| Compound | Symmetry | Theory | Result |
|---|---|---|---|
| jeppeite (Ti$_6$K$_2$O$_{13}$) | - | r2SCAN | unit cell volume 533.0 Å³; number of atoms in the cell 42 |
| Al$_4$InRh$_5$ | P4/mmm, tetragonal | PBEsol | unit cell volume 137.7 Å³; number of formula units Z 1; volume per atom 13.77 Å³ |
| Mg8Ir2Ga | C2/m | r2SCAN | unit cell volume (Z = 2) 401.5 Å³; volume per atom 18.25 Å³ |
| SnHgCu$_2$Te$_3$S | Cm, monoclinic | r2SCAN | unit cell volume 445.6 Å³; number of formula units Z 2 |
| Cu3Co | Imm2 | WC | unit cell volume 88.93 Å³; number of atoms in the cell 8 |
| NaTlZn2Br6 | C2/c | r²SCAN+rVV10 | unit cell volume (Z = 4) 1266 Å³; volume per atom 31.64 Å³ |
| Pt$_4$TaCa$_2$Ge$_3$ | P-4m2, tetragonal | r2SCAN | unit cell volume (10 atoms) 188.3 Å³ |
| Sn$_2$Cu$_2$AgAu$_2$ | C2/m, monoclinic | PBEsol | unit cell volume 249.2 Å³; number of atoms in the cell 14 |
| InGa5ScP7 | R3m | HSE06 | unit cell volume (hexagonal axes) 920.3 Å³; number of formula units Z 3 |
| RuTl$_2$Cl$_2$Br$_4$ | C2/m, monoclinic | PBEsol | unit cell volume (Z = 2) 486.4 Å³ |
| NbAlPbSrO$_6$ | F-43m, cubic | HSE06 | unit cell volume 474.6 Å³; number of atoms in the cell 40 |
| Mo$_2$Ti$_4$Mg$_3$N$_9$ | I4$_1$/a, tetragonal | r2SCAN | unit cell volume (144 atoms) 1392 Å³; volume per atom 9.670 Å³ |
| Pt$_2$SmO$_4$ | I4$_1$/a, tetragonal | PBE | unit cell volume (Z = 4) 357.6 Å³ |
| In$_3$Lu | Pm-3m, cubic | r2SCAN | unit cell volume 94.84 Å³; number of formula units Z 1; volume per atom 23.71 Å³ |
| Sc4Te2Se | R-3m | PET-OMAD-S (machine-learned potential) | unit cell volume (hexagonal axes) 492.2 Å³; number of formula units Z 3 |
| Zn$_2$SSe | Cm, monoclinic | r2SCAN | unit cell volume 337.5 Å³; number of formula units Z 4 |